First-principles data

Q: What does r2SCAN+rVV10 give for HfS2 on BiTeCl?
A: The areal binding energy is 10.66 meV/Å^2, the separation between the two sheets is 3.297 Å and the interfacial dipole shift is 0.035 eV.

Q: What does r2SCAN meta-GGA give for Sc5Ni2Pd in I4/mcm?
A: The DOS at the Fermi level is 0.87 per eV per atom.

Q: What does r2SCAN meta-GGA give for Cs2PuB2O7 in C2/c?
A: The net magnetization is 0.11 T.

Task: estimate the r2SCAN+rVV10 result for Y2Sc3Sb2 in C2/m.
Answer: E_form -0.78 eV per atom